DFT results

Task: estimate the PBEsol+DMFT result for Y2NiN2 [I4/mmm, no. 139].
Answer: coefficient of the T-linear term in the electronic heat capacity 0.370 mJ/(mol K²)

Q: What does DFT (r2SCAN) give for Ni4Au2Si7 [C2/m, no. 12]?
A: The energy above the ground-state hull is 0.0 meV/atom, the E_coh is 4.81 eV atom⁻¹, the DOS at E_F is 0.14 per eV per atom, the bare electronic specific heat coefficient γ is 4.3 mJ/(mol K²), the mass per unit volume is 7.65 g/cm³ and the ΔH_f (incl. SOC) is -0.339 eV atom⁻¹.